First-principles data

crystal; symmetry; method; remark; result
LiCoSi; P4/nmm, #129; GGA-PBEsol; -; total magnetic moment per formula unit 0.00 μB
KFe2S3; Cmcm; r2SCAN+rVV10; -; magnetic moment per formula unit 0.00 μB
Fe2IrNi; P4/mmm; GGA-PBEsol; -; magnetic moment 7.49 μB/formula unit
LaPtP; P6₃/mmc, #194; r2SCAN+rVV10; -; magnetic moment 0.00 μB per formula unit
KCd₂; P6/mmm, #191; r²SCAN; -; total magnetic moment 0.00 μB per formula unit
Ca₃Ag₃Al₈; Immm, #71; r²SCAN; -; magnetic moment per formula unit 0.00 μB
YGaSi; I4̄m2, #119; r²SCAN; -; magnetic moment 0.00 μB per formula unit
Ba₂ZrGe₂O₈; P4bm, #100; r²SCAN; -; net magnetic moment 0.00 μB/formula unit
CuCrIrO6; Cc; r2SCAN+U; -; magnetic moment 0.00 μB/formula unit
cubic perovskite RbYbF₃; -; r²SCAN; -; magnetic moment 0.11 μB/formula unit
LuAlF₆; Fm3̄m, #225; HSE; -; magnetic moment 0.00 μB/formula unit
PrOF; P4/nmm, #129; HSE; another spin order may be lower; total magnetic moment per formula unit 2.00 μB
V(PO₄)(OH); C2/c, #15; r2SCAN+U; -; magnetic moment 1.00 μB/formula unit
YNi₂IrPt₂; Cmmm, #65; r²SCAN; -; net magnetic moment 0.00 μB/formula unit
TiBeSi; Pnma, #62; r²SCAN; -; magnetic moment per formula unit 0.00 μB
Nb₄V₄Ru₄Al₃Ga; P4̄3m, #215; GGA-PBEsol; another spin order may be lower; net moment per formula unit 11.19 μB
Sc₂CrRh₅B₂; P4/mbm, #127; r²SCAN; -; net magnetic moment 0.00 μB/formula unit
Ag₂Al₆AsP₃S₄; Pm, #6; r²SCAN; -; magnetic moment 0.00 μB/formula unit
FePd₃; P4/mmm, #123; PBEsol+SOC; -; total spin moment 0.00 μB per formula unit
Pt3Ni3Cd2; Pmmm; mBEEF; another spin order may be lower; magnetic moment per formula unit 2.65 μB
Lu₃Pt₅Al; P6̄2m, #189; GGA-PBE; -; magnetic moment 0.00 μB/formula unit
Pm30MgN30S; R-3; r²SCAN; 4f moments left out; total magnetic moment per formula unit 0.00 μB
Fe₄Al₃; I4/mmm, #139; BLYP; other calculations of this phase find no net moment; total spin moment per formula unit 7.73 μB
Fe₂GaP; P2₁, #4; r2SCAN+rVV10; another spin order may be lower; net moment per formula unit 2.67 μB